DFT results

| formula | space group | functional | ΔHf [eV/atom] |
|---|---|---|---|
| AgPd4Mg5 | P4/mmm | r²SCAN | -0.6 |